Calculated properties

1. K1 Li1 Te1 (P6₃/mmc, hexagonal): rev-vdW-DF2 unit cell volume (Z = 2) 182.9 Å³
2. C5 F12 Sr6 V5 (P4̄m2, tetragonal): r2SCAN meta-GGA cell volume V 785.7 Å³, number of atoms in the cell 56, volume per atom 14.03 Å³
3. Co2PdSe4 (Fd-3m): r2SCAN meta-GGA conventional cell volume 1018 Å³, number of atoms in the cell 56
4. C2 Hf4 Si1 (Cmcm, orthorhombic): r2SCAN meta-GGA unit-cell volume (Z = 4) 431.5 Å³
5. TaWCo6 (P-6m2): DFT (PBEsol) volume of the unit cell (Z = 1) 90.28 Å³
6. ZrWN2 (P-6): DFT (PBE) volume of the conventional unit cell (12 atoms) 142.5 Å³
7. Ir1 Pt1 Zn1 Zr1 (I4̄m2, tetragonal): r2SCAN meta-GGA cell volume (8 atoms) 127.1 Å³
8. Hg3 S2 Se1 (Cmc2₁, orthorhombic): Stillinger-Weber (force field) cell volume V 626.0 Å³, number of atoms in the cell 24
9. Ge3 Mo5 (P6₃/mcm, hexagonal): DFT (PBE) cell volume (16 atoms) 247.5 Å³
10. Cs2 Gd1 H6 K1 (Fm3̄m, cubic): HSE06 hybrid DFT cell volume (40 atoms) 922.8 Å³
11. B2 HfIr (Pm3̄m, cubic): DFT (PBEsol) unit cell volume 34.36 Å³, number of atoms in the cell 2, volume per atom 17.18 Å³
12. Sc4La (I4/m): DFT (PBEsol) unit-cell volume (Z = 2) 255.4 Å³